Ca8PdAg2 in Cm by r2SCAN meta-GGA => volume 33.3 Å³/atom
KNiRhCl6 in P-31c by PET-OMat-S (machine-learned potential) => volume 26.3 Å³/atom